Formula & Symmetry & Functional & Result \\
\hline
CaInNH2 & No. 187 & vdW-DF-cx & cell volume V 99.86 Å³; number of formula units Z 1 \\
emplectite CuBiS2 & - & PET-OMAD-S (machine-learned potential) & cell volume V (16 atoms) 338.9 Å³ \\
garnet-type Mn3Al2Ge3O12 & - & r2SCAN+U & cell volume V 1685 Å³; number of formula units Z 8 \\
CdPb3S3Se & No. 47 & mBEEF & cell volume V 207.7 Å³; number of atoms in the cell 8 \\
ThPb & P4/mmm & DFT-r2SCAN & cell volume V (2 atoms) 60.16 Å³ \\
In3NPAs & No. 156 & MACE-MPA-0 (machine-learned potential) & cell volume V 141.7 Å³; number of atoms in the cell 6 \\
CsRbH2Br4 & No. 97 & DFT-r2SCAN & cell volume V 528.8 Å³; number of atoms in the cell 16 \\
V2GeO & No. 65 & PBE+U & cell volume V (8 atoms) 104.8 Å³; volume per atom 13.10 Å³ \\
KGaAsH & No. 156 & DFT (LDA) & cell volume V 79.66 Å³; number of formula units Z 1 \\
RhPdSb & No. 129 & DFT-r2SCAN & cell volume V (Z = 2) 105.4 Å³ \\
Ca2ZrSnN4 & R-3m & r2SCAN+rVV10 & cell volume V (hexagonal axes) 313.7 Å³; number of formula units Z 3 \\
2H-WSeS & No. 186 & DFT-r2SCAN & cell volume V (6 atoms) 121.7 Å³ \\
DyCo3Ga2 & No. 191 & DFT-PBE & cell volume V 267.1 Å³; number of atoms in the cell 18; volume per atom 14.84 Å³ \\
Sc2RuAu & Fm-3m & PET-MAD-S 1.6 (machine-learned potential) & cell volume V 280.2 Å³; number of formula units Z 4 \\
Mg2PbSi & No. 194 & DFT-r2SCAN & cell volume V (8 atoms) 197.1 Å³ \\
Zr3Mo5 & No. 229 & DFT (LDA) & cell volume V 268.3 Å³; number of atoms in the cell 16 \\